{"compound": "NiCuSb2", "space_group": "P-3m1", "method": "r2SCAN meta-GGA", "maximum phonon wavenumber [cm⁻¹]": 237, "average phonon frequency ⟨ω⟩ [cm⁻¹]": 135, "Debye temperature θ_D from the average phonon frequency [K]": 260, "largest gap in the vibrational density of states (VDOS) [cm⁻¹]": 9, "ZPE [meV/atom]": 25.2, "specific heat c_v at 298 K [J g⁻¹ K⁻¹]": 0.262}
{"compound": "alpha-TaO(PO4)", "method": "r2SCAN meta-GGA", "maximum phonon wavenumber [cm⁻¹]": 1251, "highest LO phonon frequency at Γ [cm⁻¹]": 1238, "average phonon frequency ⟨ω⟩ [cm⁻¹]": 491, "Debye temperature θ_D from the average phonon frequency [K]": 942, "largest gap in the vibrational density of states (VDOS) [cm⁻¹]": 66, "ZPE [meV/atom]": 91.3}
{"compound": "ScNb2O6", "space_group": "P21/c", "method": "r2SCAN meta-GGA", "remark": "has imaginary modes; may be too low, without LO-TO splitting", "maximum phonon wavenumber [cm⁻¹]": 732}
{"compound": "OsF6", "space_group": "Pnma", "method": "r2SCAN+rVV10", "remark": "may be too low, without LO-TO splitting", "maximum phonon wavenumber [cm⁻¹]": 746}
{"compound": "BiScO3", "space_group": "Pnma", "method": "r2SCAN meta-GGA", "maximum phonon wavenumber [cm⁻¹]": 622, "highest LO phonon frequency at Γ [cm⁻¹]": 622, "average phonon frequency ⟨ω⟩ [cm⁻¹]": 289, "Debye temperature θ_D from the average phonon frequency [K]": 555, "largest gap in the vibrational density of states (VDOS) [cm⁻¹]": 57, "ZPE [meV/atom]": 53.8}
{"compound": "CuFe2(AsO4)2(OH)2", "space_group": "P-1", "method": "r2SCAN+U", "maximum phonon wavenumber [cm⁻¹]": 3612, "highest LO phonon frequency at Γ [cm⁻¹]": 3612, "average phonon frequency ⟨ω⟩ [cm⁻¹]": 547, "Debye temperature θ_D from the average phonon frequency [K]": 1049, "largest gap in the vibrational density of states (VDOS) [cm⁻¹]": 2605, "ZPE [meV/atom]": 101.6}
{"compound": "Mg2TeS", "space_group": "I-42d", "method": "r2SCAN+rVV10", "maximum phonon wavenumber [cm⁻¹]": 386, "highest LO phonon frequency at Γ [cm⁻¹]": 386, "average phonon frequency ⟨ω⟩ [cm⁻¹]": 203, "Debye temperature θ_D from the average phonon frequency [K]": 389, "largest gap in the vibrational density of states (VDOS) [cm⁻¹]": 16, "ZPE [meV/atom]": 37.7}
{"compound": "rhombohedral BiAlO3", "space_group": "R3c", "method": "r2SCAN meta-GGA", "maximum phonon wavenumber [cm⁻¹]": 743, "average phonon frequency ⟨ω⟩ [cm⁻¹]": 359, "Debye temperature θ_D from the average phonon frequency [K]": 689, "largest gap in the vibrational density of states (VDOS) [cm⁻¹]": 33, "ZPE [meV/atom]": 66.8, "specific heat c_v at 298 K [J g⁻¹ K⁻¹]": 0.334}
{"compound": "Sc9Ni5Ge8", "space_group": "Immm", "method": "r2SCAN meta-GGA", "maximum phonon wavenumber [cm⁻¹]": 297, "average phonon frequency ⟨ω⟩ [cm⁻¹]": 183, "Debye temperature θ_D from the average phonon frequency [K]": 352, "largest gap in the vibrational density of states (VDOS) [cm⁻¹]": 0, "ZPE [meV/atom]": 34.1, "specific heat c_v at 298 K [J g⁻¹ K⁻¹]": 0.400}